Simulation summary

crystal & space group & method & elastic constant C$_{12}$ [GPa] & elastic constant C$_{13}$ [GPa] & elastic constant C$_{33}$ [GPa] & elastic constant C$_{44}$ [GPa] & Poisson's ratio from the Hill-averaged bulk and shear moduli & aggregate compressional wave velocity V$_{P}$ [km/s] \\
\hline
LaVBN & P4/nmm, tetragonal & GGA-PBEsol & 157.5 & 82.03 & 296.8 & 62.54 & 0.309 & 6.149 \\